Simulation summary

Q: What does GGA-PBEsol give for TaIrAl (P-62m)?
A: The lowest q = 0 optical phonon frequency ν<sub>opt</sub> (minus sign if imaginary) is 98.83 cm-1, the phonon-limited basal-plane resistivity at 300 K is 69.78 μΩ-cm, the c-axis ρ<sub>e</sub>-ph at 300 K is 42.09 μΩ-cm, the electron-phonon coupling constant λ is 0.443 and the electron mean free path λ (300 K) is 4.322 nm.

Q: What does GGA-PBEsol give for Ca<sub>2</sub>SiO<sub>4</sub> (Fddd) (remark: doubtful)?
A: The hole conductivity effective mass (directional harmonic mean) is 1.579 m_0.

Q: What does r²SCAN give for LaY<sub>3</sub>V<sub>4</sub>O<sub>16</sub> (C222) (remark: signs depend on the cell's orientation)?
A: The linear electro-optic coefficient r<sub>41</sub> is -0.29 pm/V, the linear electro-optic coefficient r<sub>52</sub> is -0.19 pm/V and the linear electro-optic coefficient r<sub>63</sub> is -0.19 pm/V.

Task: estimate the r²SCAN result for LaSnF<sub>7</sub> (P2<sub>1</sub>).
Answer: static dielectric constant 6.5